Calculated properties

- SiGe (Iba2, No. 45): DFT-PBE cell volume 320.4 Å³, number of formula units Z 8, volume per atom 20.02 Å³
- HfS$_2$BrCl (P1, No. 1): PET-MAD-S 1.6+D3(BJ) (machine-learned potential) volume of the conventional unit cell 247.8 Å³, number of atoms in the cell 10
- AlIn$_3$N$_4$ (Pm, No. 6): DFT-PBEsol unit cell volume 112.3 Å³, number of formula units Z 1
- InNaCs$_2$F$_6$ (Fm$\bar{3}$m, No. 225): DFT (LDA) volume of the unit cell 643.3 Å³, number of atoms in the cell 40
- ordered Zr$_{0.5}$Ti$_{0.5}$Si$_2$ (Amm2, No. 38): DFT-PBEsol unit cell volume 181.9 Å³, number of atoms in the cell 12, volume per atom 15.16 Å³
- MgRh6As4 (P-6m2): DFT-r2SCAN unit-cell volume (Z = 1) 166.7 Å³
- VOs (Pm-3m): DFT-PBEsol cell volume V 26.70 Å³, number of atoms in the cell 2
- ordered InTe$_{0.5}$Se$_{0.5}$ (P4/mmm, No. 123): rev-vdW-DF2 volume of the unit cell (4 atoms) 105.7 Å³, volume per atom 26.42 Å³